Y3Gd4LaO8Te2F4 in Amm2 / r²SCAN (remark: the magnetic order is undecided) / total magnetic moment per atom: 0.00 Bohr magnetons per atom
LiAgI2 in P3m1 / r2SCAN+rVV10 / energy separation between the two highest valence bands: 0.00 eV
Sr2SnS4 in Ama2 / r2SCAN and r2SCAN+rVV10 / maximum Pockels coefficient r_max: 3.72 pm/V / maximum electro-optic figure of merit n³r: 39.4 pm/V / largest n³r divided by the dielectric constant along the field: 3.62 pm/V
Ca3MgFe2C6O18 in P-1 / r2SCAN+U / conduction-band density-of-states effective mass: 4.2 mₑ / Nc at 300 K: 2.1e+20 cm⁻³ / energy separation to the next conduction band of the same spin: 0.04 eV / mdh*: 27 mₑ / effective density of states at the valence band edge at 300 K: 3.4e+21 cm⁻³ / VB1–VB2 splitting in the spin channel of the VBM: 0.00 eV
TaBO4 (tantalum borate) in I41/amd / GW (G₀W₀@r2SCAN) / computed Eg^dir: 5.66 eV / QP weight at the VBM: 0.77 / renormalisation factor Z at the conduction-band minimum: 0.81 / computed band gap with SOC: 5.62 eV / computed minimum direct band gap with spin-orbit coupling: 5.66 eV
CeN in Fm-3m, at 600 K / r²SCAN / phonon thermal conductivity (κph): 8.2 W/(m·K) / lattice thermal conductivity κl in the absence of isotopic disorder: 8.2 W/(m·K) / lattice thermal conductivity at a grain size of 100 nm: 5.8 W/(m·K) / thermal diffusivity of the lattice: 3.3 mm²/s / volumetric heat capacity at constant volume: 2.47 MJ/(m³ K) / heat-capacity-weighted relative anharmonic linewidth (% of phonon frequency): 3.3
Mg3Ga2S6 in R3 / r²SCAN (remark: without LO-TO splitting) / highest Γ-point phonon frequency: 409 cm^-1
ordered Hg0.25Mg0.75S0.75Te0.25 in R3m / LDA / computed band gap: 0.15 eV